PET-MAD-S 1.6 (machine-learned potential) run on ZrTiTa12W2 in Fm-3 finished: unit cell volume = 1164 Å³, number of formula units Z = 4
MACE-MPA-0 (machine-learned potential) run on tetragonal Cd2CrO4 in I4/mmm finished: unit cell volume = 171.4 Å³, number of atoms in the cell = 14
DFT-r2SCAN run on Si5C3Ge2 in Imm2 (remark: doubtful: it relaxed to a cell whose proportions differ from the given one's by over 8%) finished: unit cell volume (Z = 2) = 275.9 Å³
DFT-PBEsol run on monoclinic ordered GeS0.5Te0.5 in Cm finished: unit cell volume (8 atoms) = 182.4 Å³, volume per atom = 22.80 Å³
DFT-r2SCAN run on tetragonal CoP2RhSr in I-4m2 finished: unit cell volume = 177.3 Å³, number of atoms in the cell = 10
GFN1-xTB (tight binding) run on hcp Ir finished: unit cell volume (2 atoms) = 30.87 Å³, volume per atom = 15.43 Å³
PET-OMAD-S (machine-learned potential) run on monoclinic N2PbSiV4 in P2/m finished: unit cell volume = 98.93 Å³, number of formula units Z = 1, volume per atom = 12.37 Å³
SevenNet-l3i5 (machine-learned potential) run on trigonal GaN3ScY in P3m1 finished: unit cell volume = 72.38 Å³, number of atoms in the cell = 6
r²SCAN+rVV10 run on tetragonal Br8PdPt in I-4 finished: unit cell volume (Z = 4) = 1122 Å³, volume per atom = 28.05 Å³
r²SCAN+D4 run on monoclinic Nb2O6Sn in C2/c finished: unit cell volume = 464.8 Å³, number of formula units Z = 4
MACE-MPA-0 (machine-learned potential) run on tetragonal Mg2O4Sc in I4/mmm finished: unit cell volume = 175.7 Å³, number of atoms in the cell = 14, volume per atom = 12.55 Å³
SCAN run on Ca2MgNAs in P4/mmm finished: unit cell volume (Z = 1) = 95.76 Å³, volume per atom = 19.15 Å³
DFT-PBEsol run on trigonal HfO6ScTa in P-31c finished: unit cell volume (18 atoms) = 215.8 Å³
r²SCAN+rVV10 run on tetragonal AsN2SbTh2 in P-4m2 finished: unit cell volume (Z = 1) = 132.8 Å³, volume per atom = 22.14 Å³
SevenNet-0 (machine-learned potential) run on monoclinic Lu3Sb2Se2Y in Cm finished: unit cell volume = 409.2 Å³, number of formula units Z = 2, volume per atom = 25.58 Å³
DFT-r2SCAN run on cubic LiPd2Sn in Fm-3m finished: unit cell volume (16 atoms) = 249.8 Å³
DFT-r2SCAN run on cubic IrMgTiTl in F-43m finished: unit cell volume (Z = 4) = 272.0 Å³, volume per atom = 17.00 Å³
DFT-r2SCAN run on trigonal AlO2Pt3 in P-3m1 finished: unit cell volume (18 atoms) = 218.2 Å³
GFN1-xTB (tight binding) run on tetragonal ordered Si0.5Ge0.5 in P-4m2 finished: unit cell volume (8 atoms) = 185.0 Å³
DFT-r2SCAN run on Ti2MoN4 in Cmcm finished: unit cell volume (Z = 4) = 276.9 Å³, volume per atom = 9.890 Å³
DFT-PBE run on elpasolite F6FeKRb2 finished: unit cell volume (Z = 4) = 737.4 Å³
DFT-r2SCAN run on trigonal Br6Cs2MnPb in P-3m1 (remark: doubtful: two programs disagree under PBEsol) finished: unit cell volume (10 atoms) = 380.4 Å³, volume per atom = 38.04 Å³
DFT-PBEsol run on Ba2Zn2SiIn in P-6m2 finished: unit cell volume (6 atoms) = 171.1 Å³
DFT-r2SCAN run on tetragonal Na4Se4Si in I-42m finished: unit cell volume = 500.9 Å³, number of atoms in the cell = 18
r²SCAN+rVV10 run on triclinic C12H20CuN10O6 in P-1 finished: unit cell volume (49 atoms) = 424.8 Å³, volume per atom = 8.670 Å³
DFT-HSE06 run on K3TaS4 in I-43m finished: unit cell volume (Z = 2) = 478.4 Å³
r²SCAN+rVV10 run on Ba5PbSr2Ta4O18 in P-6 finished: unit cell volume = 486.2 Å³, number of formula units Z = 1, volume per atom = 16.21 Å³
MACE-MPA-0 (machine-learned potential) run on hexagonal Pb6S5Se in P-62m finished: unit cell volume (12 atoms) = 336.9 Å³
DFT-r2SCAN run on Pb2AlTaO6 in Fm-3m finished: unit cell volume (40 atoms) = 483.7 Å³
DFT-PBEsol run on BaTa2Se3S3 in Cm finished: unit cell volume (Z = 2) = 492.2 Å³
DFT-r2SCAN run on rhombohedral AgCY2 in R-3m finished: unit cell volume (hexagonal axes, 12 atoms) = 254.0 Å³
DFT-PBE run on Ti4CN3 in R-3m finished: unit cell volume (hexagonal axes) = 233.4 Å³, number of formula units Z = 3, volume per atom = 9.724 Å³